According to DFT-PBE, the barium calcium lead selenide BaCa<sub>2</sub>PbSe (P4/mmm) has a volume of the unit cell of 191.6 Å³ and a number of atoms in the cell of 5.
According to PET-OMat-S (machine-learned potential), the scandium aluminum nitride ScAlN<sub>2</sub> (P3m1) has a unit-cell volume of 151.0 Å³ and a number of formula units Z of 3.
According to DFT (r2SCAN), the barium cerium thorium oxide Ba<sub>2</sub>CeThO<sub>6</sub> (P2<sub>1</sub>/c) has a unit cell volume of 354.4 Å³ and a number of atoms in the cell of 20.
At the optB88-vdW level, the lanthanum magnesium silicide LaMg<sub>2</sub>Si<sub>2</sub> (P-3m1) shows a volume of the unit cell of 123.2 Å³ and a number of atoms in the cell of 5.
According to PET-OMAD-S+D3(BJ) (machine-learned potential), CH<sub>7</sub>N<sub>7</sub>O<sub>4</sub> (Pc) has a unit cell volume of 337.1 Å³ and a number of formula units Z of 2.
At the DFT (r2SCAN) level, YRh2Ge2 (I4/mmm) shows a cell volume (Z = 2) of 173.9 Å³.
At the r²SCAN+U level, the aluminum vanadium tungsten oxide AlVW<sub>2</sub>O<sub>8</sub> (P2/c) shows a unit cell volume of 246.2 Å³, a number of formula units Z of 2 and a volume per atom of 10.26 Å³.
According to DFT (r2SCAN), η-Ta<sub>2</sub>N<sub>3</sub> has a cell volume V of 199.0 Å³ and a number of atoms in the cell of 20.